DFT results

## BaCaTiZrO6 (F-43m)
rigid-ion Morse (force field) results
unit cell volume: 528.2 Å³
number of atoms in the cell: 40

## CsLaCdTe3 (Cmcm)
PBEsol results
unit cell volume (Z = 4): 926.8 Å³

## In2Al2AsSb3 (Pmm2)
PBEsol results
unit cell volume: 240.4 Å³
number of formula units Z: 1

## Ti21N23 (P4/mmm)
r2SCAN results
unit cell volume (44 atoms): 425.5 Å³
volume per atom: 9.670 Å³

## Ag7Zr6F31 (R-3)
PBEsol results
unit cell volume (hexagonal axes, Z = 3): 1633 Å³
volume per atom: 12.37 Å³

## TaAs2 (I4/mmm)
PBE results
unit cell volume (6 atoms): 101.6 Å³

## tetragonal MoO2
PBE results
unit cell volume (Z = 2): 69.66 Å³

## Ti2N2S (Cmc2_1)
PET-MAD-S 1.6 (machine-learned potential) results
unit cell volume: 368.4 Å³
number of atoms in the cell: 20

## CoPt2Cu4 (P1)
EAM (force field) results
unit cell volume: 83.76 Å³
number of formula units Z: 1
volume per atom: 11.97 Å³

## Ir2Si (P-62m)
PBEsol results
unit cell volume: 124.2 Å³
number of formula units Z: 3

## GeSiC (P3m1)
PBE results
unit cell volume: 85.84 Å³
number of atoms in the cell: 6
volume per atom: 14.31 Å³

## CrH2 (Fm-3m)
r2SCAN results
remark: not the ground state; doubtful
unit cell volume: 82.66 Å³
number of formula units Z: 4

## Ca2MgGeN (P4/mmm)
SevenNet-l3i5 (machine-learned potential) results
unit cell volume: 99.79 Å³
number of atoms in the cell: 5

## Rh6Cu3SnSi2 (Immm)
HSE06 results
unit cell volume: 313.9 Å³
number of formula units Z: 2

## HfSnSe4 (P-4m2)
SevenNet-0 (machine-learned potential) results
unit cell volume (Z = 1): 149.3 Å³
volume per atom: 24.89 Å³

## Au4In5Ga3 (P-43m)
MACE-MPA-0 (machine-learned potential) results
unit cell volume: 278.7 Å³
number of formula units Z: 1
volume per atom: 23.22 Å³

## KNa2BaFeTi3Si4O18 (P1)
r²SCAN+U results
unit cell volume: 379.8 Å³
number of atoms in the cell: 30
volume per atom: 12.66 Å³

## LuInO3 (Ibca)
HSE06 results
unit cell volume (80 atoms): 1086 Å³
volume per atom: 13.57 Å³

## Sb2O5 (P21/c)
PBEsol results
unit cell volume: 161.7 Å³
number of formula units Z: 2

## Ba4SnPbBi5 (Pm)
PBEsol results
unit cell volume (11 atoms): 406.3 Å³

## Ba2Pd4In3Ga (P-4m2)
r2SCAN results
unit cell volume (10 atoms): 240.0 Å³

## B5N4As (I-4m2)
SG4 results
unit cell volume (20 atoms): 141.8 Å³
volume per atom: 7.088 Å³

## BaEuMgSb2 (Cmc2_1)
r²SCAN+rVV10 results
unit cell volume: 681.0 Å³
number of formula units Z: 4

## HgZn3STe3 (Amm2)
Stillinger-Weber (force field) results
unit cell volume: 438.1 Å³
number of atoms in the cell: 16

## MoMnB3 (Cmcm)
r2SCAN results
unit cell volume: 171.8 Å³
number of atoms in the cell: 20

## KNaNb2O6 (Amm2)
MS0 results
unit cell volume: 256.5 Å³
number of atoms in the cell: 20
volume per atom: 12.83 Å³

## LaRu2 (P6/mmm)
PW91 results
unit cell volume (3 atoms): 68.58 Å³

## Si4Ge3 (C2/m)
PBE results
unit cell volume (14 atoms): 278.1 Å³

## NbSi2C3 (I-4m2)
PBEsol results
unit cell volume (Z = 2): 138.9 Å³

## Hf2ZrMoC4 (C2/m)
PBE results
unit cell volume: 192.3 Å³
number of formula units Z: 2

## CaMgF4 (Pmn2_1)
PBE results
unit cell volume: 140.0 Å³
number of atoms in the cell: 12

## VF5 (I4)
r²SCAN+rVV10 results
unit cell volume (Z = 2): 153.8 Å³
volume per atom: 12.82 Å³